Computed values

1. triclinic C16H32In2N4 (space group No. 2): r2SCAN+rVV10 shifted to the HSE06 gap lowest photon energy with direct absorption coefficient α_dir ≥ 1 μm⁻¹ 5.27 eV, calculated onset energy in excess of the band gap Eg 0.14 eV, lowest photon energy with direct absorption coefficient α_dir ≥ 10 μm⁻¹ 5.41 eV, linear absorption coefficient (direct transitions, 589 nm) 0.00 per μm, maximum theoretical PV efficiency for a 0.5-micrometer-thick absorber (direct absorption only) 0.0 %
2. LuAgO2 (space group P63/mmc): r2SCAN shifted to the HSE06 gap lowest photon energy with direct absorption coefficient α_dir ≥ 1 μm⁻¹ 4.57 eV, calculated onset energy in excess of the band gap Eg 1.03 eV, lowest photon energy with direct absorption coefficient α_dir ≥ 10 μm⁻¹ 4.86 eV, linear absorption coefficient (direct transitions, 589 nm) 0.00 per μm, maximum theoretical PV efficiency for a 0.5-micrometer-thick absorber (direct absorption only) 0.0 %